DFT results

Ta$_2$NbN$_3$ (Amm2) by PBEsol => volume of the conventional unit cell 127.7 Å³, number of atoms in the cell 12
LiAsP$_2$O$_7$ (P2$_1$) by r2SCAN => volume of the conventional unit cell (22 atoms) 294.4 Å³
PbSiO3 (P2/c) by revPBE+D3 => volume of the conventional unit cell (Z = 12) 898.2 Å³
rhombohedral Bi$_2$Te$_3$ (R-3m) by r2SCAN+D3(BJ) => volume of the conventional unit cell (hexagonal axes, Z = 3) 524.4 Å³
Ti$_2$Co$_5$NiAl$_4$ (I4/mmm) by r2SCAN+rVV10 => volume of the conventional unit cell (24 atoms) 284.2 Å³, volume per atom 11.84 Å³
LiCaSn (P-6m2) by PBE => volume of the conventional unit cell (Z = 3) 226.6 Å³
LaAlF$_6$ (Fm-3m) by r2SCAN0 => volume of the conventional unit cell 560.3 Å³, number of atoms in the cell 32
Lu$_6$ZnInC$_2$ (P4/mmm) by PBEsol => volume of the conventional unit cell 208.1 Å³, number of formula units Z 1
RuSi$_2$ (Fm-3m) by PBE => volume of the conventional unit cell (Z = 4) 183.2 Å³, volume per atom 15.26 Å³
Y2Co3Al (R-3m) by PBEsol => volume of the conventional unit cell (hexagonal axes, 18 atoms) 276.3 Å³
Ca$_2$MnTiO$_6$ (P2$_1$/c) by r2SCAN+U => volume of the conventional unit cell (Z = 2) 214.6 Å³
YC$_8$ (P6/mmm) by r2SCAN+rVV10 => volume of the conventional unit cell 92.85 Å³, number of formula units Z 1